{"formula": "orthorhombic K3Na2SnP3", "sg": "Cmce, orthorhombic", "case": "Tm at the Na position (Tm_Na), 8d site (0.24, 0, 0), growth conditions most favorable to the defect", "xc": "r2SCAN+rVV10 with HSE06 band edges", "ΔEf(q = +2) with the Fermi energy at the VBM [eV]": -0.71, "ΔEf(q = 0) with the Fermi energy at the VBM [eV]": 1.91, "ΔEf(q = -2) with the Fermi energy at the VBM [eV]": 5.93}
{"formula": "monoclinic Li5NbO5", "sg": "C2/m, monoclinic", "xc": "r2SCANh, of the electrons alone, at long wavelengths", "birefringence Δn": 0.087, "index of refraction (n)": 1.860}
{"formula": "hexagonal Mg2CoGa3", "sg": "P6_3/mmc, hexagonal", "xc": "r2SCAN + spin-orbit coupling", "anisotropy constant K [MJ/m³]": 0.33, "E_MCA [meV per magnetic atom]": 0.19}
{"formula": "rhombohedral ScZrPTe", "sg": "R3m, rhombohedral", "xc": "DFT (r2SCAN)", "calculated band gap with SOC [eV]": 0.00}
{"formula": "tetragonal CaSiAs2", "sg": "I-42d, tetragonal", "xc": "DFT (PBEsol)", "lowest zone-center optical phonon frequency (negative if imaginary) [cm-1]": 56.89}
{"formula": "tetragonal germanium dioxide (110)/rhombohedral molybdenum disulfide (0001)", "xc": "r2SCAN+rVV10", "work of separation W_sep [J m⁻²]": 0.34, "shortest interatomic distance across the interface [Å]": 3.00, "interfacial dipole energy [eV]": -0.08}
{"formula": "trigonal In3Ga5Sb8", "sg": "P3m1, trigonal", "case": "neutral In vacancy (V_In) (site 3 of 3), 48-atom supercell", "xc": "r2SCAN+D4", "remark": "doubtful: the moment doesn't fit the electron count, so bands are partly filled on this k-mesh", "total spin magnetic moment of the cell [μ_B]": 0.556, "maximum atom-resolved spin moment [μ_B]": 0.124}
{"formula": "monoclinic Pb6In10S21", "sg": "C2/m, monoclinic", "xc": "DFT (r2SCAN)", "electron density-of-states effective mass [mₑ]": 0.64, "effective density of states for electrons at T = 300 K [cm⁻³]": 1.3e+19, "ΔE to next CB [eV]": 0.02, "effective mass of holes [mₑ]": 1.8, "density-of-states mass md* for holes [mₑ]": 2.2, "effective density of states for holes at T = 300 K [cm⁻³]": 8.1e+19}